According to RS-DDH, ZrHf2PtS8 in P3m1 has a computed smallest valence-to-conduction band gap at the same k-point of 1.881 eV.
At the r2SCAN+rVV10 level, C8H16Au2N8Pt in P-1 shows an energy above hull (E_hull) of 173 meV per atom, an E_coh per atom of 4.38 eV per atom, a density ρ of 3.73 g/cc and a spin-orbit-corrected formation energy per atom of -0.057 eV per atom.
According to r²SCAN, Sc6CoPt5 in Cmmm has a rigidity modulus of 51.8 GPa, a modulus of elasticity of 138 GPa, a Poisson coefficient of 0.34, a density ρ of 10.4 g/cc, a bulk modulus (K) of 141 GPa and an elastic anisotropy (universal index) of 0.14.
At the r²SCAN level, AgCuNp2O8 in P-1 shows a computed bandgap of 0.56 eV.